Calculated properties

1. orthorhombic Ba<sub>2</sub>MgIr<sub>4</sub>Ge<sub>4</sub> [Cmcm]: r2SCAN+rVV10, with independent particles thin-film extinction coefficient (k) at λ = 193 nm 1.78, index of refraction of the film at 193 nm 1.84, film thickness required to reach an optical density of 3 at 193 nm 60 nm
2. orthorhombic Ba<sub>3</sub>AlSb<sub>3</sub> [Cmce]: r2SCAN+rVV10 with the gap of HSE06, with independent particles thin-film extinction coefficient (k) at λ = 193 nm 1.98, index of refraction of the film at 193 nm 1.11